First-principles data

Calculations on GaSe2 in P1, no. 1 with r²SCAN+rVV10 yield a mean Bader basin volume (Ga) of 13.8 Å³ and a mean Bader basin volume (Se) of 31.1 Å³.
Calculations on γ-Au5Zn8 in I-43m, no. 217 with r2SCAN yield a mean Bader basin volume (Au) of 20.0 Å³ and a mean Bader basin volume (Zn) of 12.7 Å³.
Calculations on KNa3Th2Te6 in C2/m, no. 12 with r²SCAN+rVV10 yield a mean Bader basin volume (K) of 20.7 Å³, a mean Bader basin volume (Na) of 10.6 Å³, a mean Bader basin volume (Th) of 24.4 Å³ and a mean Bader basin volume (Te) of 51.8 Å³.
With r2SCAN, we obtain for TiV2Ir5 in Pbam, no. 55 a mean Bader basin volume (Ti) of 8.8 Å³, a mean Bader basin volume (V) of 9.0 Å³ and a mean Bader basin volume (Ir) of 17.3 Å³.
With r2SCAN, we obtain for VRu in Pmma, no. 51 a mean Bader basin volume (V) of 9.4 Å³ and a mean Bader basin volume (Ru) of 17.5 Å³.
With r²SCAN+U, we obtain for Sn3MoF9 in Cc, no. 9 a mean Bader basin volume (Sn) of 25.7 Å³, a mean Bader basin volume (Mo) of 13.0 Å³ and a mean Bader basin volume (F) of 15.3 Å³.
Calculations on CoNb2O6 in P42/mnm with r²SCAN+U yield a mean Bader basin volume (Co) of 9.2 Å³, a mean Bader basin volume (Nb) of 8.9 Å³ and a mean Bader basin volume (O) of 12.7 Å³.
With r2SCAN, we obtain for ZrIrZnAl in F-43m, no. 216 a mean Bader basin volume (Zr) of 12.9 Å³, a mean Bader basin volume (Ir) of 28.0 Å³, a mean Bader basin volume (Zn) of 14.7 Å³ and a mean Bader basin volume (Al) of 8.2 Å³.
With r2SCAN, we obtain for BaAg2F4 in I41/a, no. 88 a mean Bader basin volume (Ag) of 20.9 Å³, a mean Bader basin volume (Ba) of 23.1 Å³ and a mean Bader basin volume (F) of 14.5 Å³.
With r2SCAN, we obtain for V4NiPt5 in P4/mmm, no. 123 a mean Bader basin volume (V) of 9.7 Å³, a mean Bader basin volume (Ni) of 10.5 Å³ and a mean Bader basin volume (Pt) of 18.0 Å³.
Calculations on Cr2TcAsO6 in P1 with r²SCAN+U yield a mean Bader basin volume (Cr) of 9.2 Å³, a mean Bader basin volume (Tc) of 10.8 Å³, a mean Bader basin volume (As) of 12.3 Å³ and a mean Bader basin volume (O) of 12.1 Å³.
With r²SCAN+rVV10, we obtain for Cs2La2HfSe6 in C2/m a mean Bader basin volume (Cs) of 39.1 Å³, a mean Bader basin volume (La) of 22.2 Å³, a mean Bader basin volume (Hf) of 13.6 Å³ and a mean Bader basin volume (Se) of 39.0 Å³.
With r2SCAN, we obtain for MgZr in Pmmn, no. 59 a mean Bader basin volume (Mg) of 15.2 Å³ and a mean Bader basin volume (Zr) of 30.9 Å³.
With r2SCAN, we obtain for NbVP in P-62m, no. 189 a mean Bader basin volume (Nb) of 14.1 Å³, a mean Bader basin volume (V) of 10.4 Å³ and a mean Bader basin volume (P) of 17.2 Å³.
With r²SCAN+rVV10, we obtain for Sn7F16 in C2/c a mean Bader basin volume (Sn) of 20.7 Å³ and a mean Bader basin volume (F) of 14.7 Å³.
With r²SCAN+rVV10, we obtain for Ge4TeSe3 in Pmn21, no. 31 a mean Bader basin volume (Ge) of 19.5 Å³, a mean Bader basin volume (Te) of 31.9 Å³ and a mean Bader basin volume (Se) of 27.9 Å³.
With r2SCAN, we obtain for V12GaAs3 in Pmmm, no. 47 a mean Bader basin volume (V) of 11.5 Å³, a mean Bader basin volume (Ga) of 16.6 Å³ and a mean Bader basin volume (As) of 18.5 Å³.
With r2SCAN, we obtain for Zr2Pt2Au in P4/mbm, no. 127 a mean Bader basin volume (Zr) of 13.0 Å³, a mean Bader basin volume (Pt) of 22.3 Å³ and a mean Bader basin volume (Au) of 23.5 Å³.
Calculations on HfCd2In in P4/mmm with r2SCAN yield a mean Bader basin volume (Hf) of 17.3 Å³, a mean Bader basin volume (Cd) of 21.4 Å³ and a mean Bader basin volume (In) of 23.4 Å³.
With r²SCAN+rVV10, we obtain for C13H10ClFO3S2 in P-1, no. 2 a mean Bader basin volume (C) of 8.9 Å³, a mean Bader basin volume (H) of 6.4 Å³, a mean Bader basin volume (O) of 16.8 Å³, a mean Bader basin volume (S) of 23.4 Å³, a mean Bader basin volume (Cl) of 28.9 Å³ and a mean Bader basin volume (F) of 15.8 Å³.
With r2SCAN, we obtain for Pt5Zn4In in P4/mmm a mean Bader basin volume (Pt) of 18.7 Å³, a mean Bader basin volume (Zn) of 10.2 Å³ and a mean Bader basin volume (In) of 14.1 Å³.
With r²SCAN+rVV10, we obtain for Cs2RbTlI4 in P2/m, no. 10 a mean Bader basin volume (Cs) of 41.8 Å³, a mean Bader basin volume (Rb) of 30.4 Å³, a mean Bader basin volume (Tl) of 35.9 Å³ and a mean Bader basin volume (I) of 60.7 Å³.
With r2SCAN, we obtain for Y2MgFe in P4/mmm, no. 123 a mean Bader basin volume (Y) of 20.0 Å³, a mean Bader basin volume (Mg) of 29.0 Å³ and a mean Bader basin volume (Fe) of 29.4 Å³.
Calculations on CsEu2Cl5 in I4/mcm, no. 140 with r²SCAN+rVV10 yield a mean Bader basin volume (Cs) of 36.1 Å³, a mean Bader basin volume (Eu) of 19.5 Å³ and a mean Bader basin volume (Cl) of 31.2 Å³.
With r2SCAN, we obtain for Ti3SnB in Pm-3m, no. 221 a mean Bader basin volume (Ti) of 11.3 Å³, a mean Bader basin volume (Sn) of 30.4 Å³ and a mean Bader basin volume (B) of 15.6 Å³.
Calculations on La5InSe8 in I-4, no. 82 with r²SCAN+rVV10 yield a mean Bader basin volume (La) of 21.5 Å³, a mean Bader basin volume (In) of 24.7 Å³ and a mean Bader basin volume (Se) of 30.7 Å³.
Calculations on FeSn in Pmma with r2SCAN yield a mean Bader basin volume (Fe) of 13.1 Å³ and a mean Bader basin volume (Sn) of 23.9 Å³.
Calculations on K2UCl6 in P-1, no. 2 with r²SCAN+U yield a mean Bader basin volume (K) of 22.2 Å³, a mean Bader basin volume (U) of 19.1 Å³ and a mean Bader basin volume (Cl) of 36.2 Å³.
With r²SCAN+rVV10, we obtain for C13H14Cl2N2O2RuS in P-1, no. 2 a mean Bader basin volume (Cl) of 31.7 Å³.
Calculations on Ag2Au3Ge in Cmmm, no. 65 with r2SCAN yield a mean Bader basin volume (Ag) of 16.1 Å³, a mean Bader basin volume (Au) of 19.7 Å³ and a mean Bader basin volume (Ge) of 14.6 Å³.
With r2SCAN, we obtain for RbH3P2O6 in P-1 a mean Bader basin volume (Rb) of 27.9 Å³, a mean Bader basin volume (H) of 1.2 Å³, a mean Bader basin volume (P) of 5.7 Å³ and a mean Bader basin volume (O) of 18.7 Å³.
Calculations on ilmenite-type ZnSnO3 in R-3 with r2SCAN yield a mean Bader basin volume (Zn) of 9.4 Å³, a mean Bader basin volume (Sn) of 10.1 Å³ and a mean Bader basin volume (O) of 12.5 Å³.